Simulation summary

Pu2BrCl4 [R-3m] by r2SCAN+U => worst-axis resistivity scaling figure of merit ρ_0 × λ 193 ×10⁻¹⁶ Ω m², current spin polarisation P 100 %
FeRh5Zn4 [#123] by r2SCAN meta-GGA => worst-axis resistivity scaling figure of merit ρ_0 × λ 21.3 ×10⁻¹⁶ Ω m², current spin polarisation P 18 %